DFT results

tetragonal BaC (I4₁/amd) was studied in DFT (r2SCAN), where its total spin moment equals 0.7 μB per formula unit. rhombohedral Li₃Pa₃USe₈ (R3̄m) was studied in DFT (r2SCAN), where its total spin moment equals 8.00 μB per formula unit. trigonal FeBr₂ (P3̄m1) was studied in PBE+D3 (remark: D3 may have made this false; in its own antiferromagnetic order), where its total spin moment equals 0.00 μB per formula unit. hexagonal CeFe₂Al₃ (P6/mmm) was studied in DFT (r2SCAN) (remark: not the ground state; doubtful), where its total spin moment equals 4.41 μB per formula unit. beta-FeB (Pnma) was studied in DFT (PBEsol), where its total spin moment equals 1.17 μB per formula unit. trigonal Ti₂TaHg₂N₂ (P3̄m1) was studied in DFT (r2SCAN), where its total spin moment equals 0.00 μB per formula unit. monoclinic PbZrO₄ (P2/c) was studied in r²SCAN+rVV10, where its total spin moment equals 0.00 μB per formula unit. monoclinic Ta₈CoTe (C2/m) was studied in r²SCAN+rVV10, where its total spin moment equals 0.00 μB per formula unit. cubic Be₇SiB₂C₂ (Fd3̄m) was studied in DFT (r2SCAN), where its total spin moment equals 0.00 μB per formula unit. Within r²SCAN+U+rVV10, triclinic HoCoFeCl₇ (P1̄) (remark: 4f moments left out) is found to have a total spin moment of 0.00 μB per formula unit. Ca7Mg24AlO32 (Fmmm) was studied in r²SCAN0, where its total spin moment equals 0.00 μB per formula unit. Within optB88-vdW, RuCo3 (R-3m) (remark: another spin order may be lower) is found to have a total spin moment of 3.95 μB per formula unit. trigonal Mo₂NiCo (P3m1) was studied in DFT (PBEsol) (remark: another spin order may be lower), where its total spin moment equals 0.69 μB per formula unit. Within DFT (PBEsol), tetragonal BaGaAl₃ (I4mm) is found to have a total spin moment of 0.00 μB per formula unit. monoclinic Pd₂HfF₈ (C2/m) was studied in DFT (r2SCAN), where its total spin moment equals 0.00 μB per formula unit. trigonal VSSe (P3̄m1) was studied in vdW-DF-cx (remark: another spin order may be lower), where its total spin moment equals 0.61 μB per formula unit. rhombohedral SrPbLuTaO₆ (R3) was studied in DFT (r2SCAN), where its total spin moment equals 0.00 μB per formula unit. Within DFT (r2SCAN), hexagonal BeB₁₂H₁₂ (P6₂) is found to have a total spin moment of 0.00 μB per formula unit. triclinic Ag₂TaXeF₁₁ (P1) was studied in r²SCAN+rVV10, where its total spin moment equals 0.00 μB per formula unit. Within DFT (PBE), PdNi2 (Immm) is found to have a total spin moment of 1.72 μB per formula unit. triclinic Pt₈Ge₅As₃S₈ (P1) was studied in DFT (r2SCAN), where its total spin moment equals 0.00 μB per formula unit. Within DFT (PBEsol), orthorhombic ScMnNi₂P₂ (Pmn2₁) (remark: another spin order may be lower) is found to have a total spin moment of 3.15 μB per formula unit. Within DFT (r2SCAN), tetragonal NaCuVO₄ (P4₃22) (remark: another spin order may be lower) is found to have a total spin moment of 0.99 μB per formula unit. tetragonal Mn₂RuInN (P4/mmm) was studied in DFT (LDA) (remark: another spin order may be lower), where its total spin moment equals 2.48 μB per formula unit.